First-principles data

- SrMgIrGe2 (I-4m2): DFT (r2SCAN) bare Drude plasma energy 3.94 eV, smallest principal value of unscreened ħω_p 3.79 eV, lowest plasmon energy 14.72 eV, solar-weighted absorptance of an optically thick sample 48 %, visible light transmission (VLT) through a 10 nm film 32 %, hyperbolic window width 0.00 eV
- NaCl-type InAs: DFT (r2SCAN) bare Drude plasma energy 6.75 eV, lowest plasmon energy 1.43 eV, optical transparency window width ΔE above the plasmon 0.00 eV, solar-weighted absorptance of an optically thick sample 38 %, visible light transmission (VLT) through a 10 nm film 12 %, average interband ε₂ between 800 and 2500 nm 2.9
- InHfS2 (R3m): DFT (r2SCAN) bare Drude plasma energy 3.96 eV, smallest principal value of unscreened ħω_p 1.48 eV, lowest plasmon energy 2.11 eV, optical transparency window width ΔE above the plasmon 0.00 eV, solar-weighted absorptance of an optically thick sample 52 %, visible light transmission (VLT) through a 10 nm film 81 %
- SmH2 (Fm-3m): DFT (r2SCAN) bare Drude plasma energy 4.51 eV, lowest plasmon energy 1.58 eV, interband absorption onset energy 1.95 eV, optical transparency window width ΔE above the plasmon 0.37 eV, solar-weighted absorptance of an optically thick sample 53 %, visible light transmission (VLT) through a 10 nm film 64 %
- Mg2AgIn (I4/mmm): DFT (r2SCAN) bare Drude plasma energy 7.60 eV, smallest principal value of unscreened ħω_p 7.41 eV, lowest plasmon energy 11.11 eV, localised surface plasmon Q factor (−ε_1/ε_2) for 633 nm light 1.1, solar-weighted absorptance of an optically thick sample 18 %, visible light transmission (VLT) through a 10 nm film 17 %
- Y10Ge3Bi3 (P-62m): DFT (r2SCAN) bare Drude plasma energy 2.27 eV, smallest principal value of unscreened ħω_p 2.09 eV, lowest plasmon energy 14.10 eV, solar-weighted absorptance of an optically thick sample 55 %, visible light transmission (VLT) through a 10 nm film 32 %, hyperbolic window width 0.00 eV
- NbPt5 (Cmmm): DFT (r2SCAN) bare Drude plasma energy 4.46 eV, smallest principal value of unscreened ħω_p 3.63 eV, solar-weighted absorptance of an optically thick sample 36 %, visible light transmission (VLT) through a 10 nm film 10 %, hyperbolic window width 0.00 eV, average interband ε₂ between 800 and 2500 nm 42
- NiZnSn (F-43m): DFT (r2SCAN) bare Drude plasma energy 8.03 eV, lowest plasmon energy 14.69 eV, localised surface plasmon Q factor (−ε_1/ε_2) for 633 nm light 0.44, solar-weighted absorptance of an optically thick sample 29 %, visible light transmission (VLT) through a 10 nm film 37 %, average interband ε₂ between 800 and 2500 nm 13